Calculations on ZnK2O2 in Ibam with r2SCAN yield a V_zz(K) of -3.32 ×10²¹ V/m², an asymmetry parameter of the electric field gradient at K of 0.72, a magnitude of the K quadrupole coupling constant of 4.85 MHz, a highest zero-field quadrupole resonance frequency of the K nuclei of 2.63 MHz, a V_zz(Zn) of -3.86 ×10²¹ V/m² and an asymmetry parameter of the electric field gradient at Zn of 0.62.